Computed values

compound, space group, functional, result
orthorhombic AgBiPdSe3, P2_12_12_1, r2SCAN+rVV10, cell volume (Z = 4) 564.5 Å³
rhombohedral FeAu4, R-3m, DFT (PBE), "cell volume (hexagonal axes, Z = 3) 255.1 Å³"
Gd2C, R-3m, MACE-MPA-0 (machine-learned potential), cell volume (hexagonal axes) 213.3 Å³; number of formula units Z 3
monoclinic RbDy2AlO5, P2, r2SCAN meta-GGA, cell volume 1097 Å³; number of atoms in the cell 72; volume per atom 15.24 Å³
orthorhombic WCu, Pmmn, r2SCAN meta-GGA, cell volume (Z = 2) 55.88 Å³
orthorhombic KTi4GeO2Te2, Amm2, r2SCAN meta-GGA, cell volume 406.6 Å³; number of formula units Z 2
monoclinic BiSbTe3, P2_1/m, PBE+D3(BJ), cell volume 326.5 Å³; number of atoms in the cell 10
bcc potassium metal, -, DFT (PBEsol), cell volume 138.3 Å³; number of atoms in the cell 2; volume per atom 69.16 Å³
tetragonal MgAgP, P4/nmm, DFT-LDA, cell volume (6 atoms) 100.8 Å³
tetragonal Hf3MoRu2, P4/mmm, DFT (PBEsol), cell volume (Z = 1) 101.4 Å³
hexagonal Zr10Sn3Bi3, P-62m, r2SCAN+rVV10, cell volume (16 atoms) 368.5 Å³
orthorhombic Cu3P4S3I3, Pnma, r2SCAN+rVV10, cell volume 1333 Å³; number of formula units Z 4
cubic LAO, -, DFT (PBEsol), cell volume (Z = 1) 53.61 Å³
orthorhombic CaRhPd, Imma, r2SCAN meta-GGA, cell volume (Z = 4) 217.4 Å³
trigonal MgCdZnO3, P3m1, r2SCAN meta-GGA, cell volume 884.2 Å³; number of atoms in the cell 72
1T-hafnium disulphide, P-3m1, DFT-LDA, cell volume (Z = 1) 62.04 Å³
hexagonal YRhSn, P-62m, r2SCAN meta-GGA, cell volume (Z = 3) 188.5 Å³
Ce2LaO3, P-3m1, DFT (PBEsol), cell volume (Z = 1) 92.31 Å³
KCd4P3, R-3m, r2SCAN meta-GGA, cell volume (hexagonal axes) 589.0 Å³; number of atoms in the cell 24
Zn2SSe, I-42d, MACE-MPA-0 (machine-learned potential), cell volume (16 atoms) 350.8 Å³; volume per atom 21.92 Å³
Pd3SnO5, P2/m, r2SCAN+rVV10, cell volume 222.1 Å³; number of formula units Z 2
RbAgS, P4/nmm, DFT (PBEsol), cell volume (6 atoms) 146.7 Å³; volume per atom 24.45 Å³
trigonal KAgZrF6, P312, PET-MAD-S 1.6 (machine-learned potential), cell volume (9 atoms) 165.7 Å³
Ta, R-3m, r2SCAN-L, cell volume (hexagonal axes) 168.2 Å³; number of atoms in the cell 9; volume per atom 18.69 Å³
tetragonal TiNbN2, P4/mmm, DFT (PBEsol), cell volume 39.79 Å³; number of formula units Z 1
trigonal RbSn2F3, P-3m1, r2SCAN+rVV10, cell volume 121.4 Å³; number of formula units Z 1
tetragonal ZrTiCo2As2, P-4m2, BLYP, cell volume 98.52 Å³; number of formula units Z 1
tetragonal trinickel phosphide, P4_2/n, r2SCAN meta-GGA, cell volume (Z = 8) 341.1 Å³; volume per atom 10.66 Å³
monoclinic Mo3WS12, Cm, r2SCAN+rVV10, cell volume 768.6 Å³; number of formula units Z 2
orthorhombic YbMn6Ge6, Amm2, r2SCAN meta-GGA, cell volume 404.6 Å³; number of formula units Z 2
monoclinic Nb2Au, C2/m, HSE06 hybrid DFT, cell volume (12 atoms) 212.7 Å³
cubic TaCo2Ag, Fm-3m, RPBE, cell volume (Z = 4) 224.7 Å³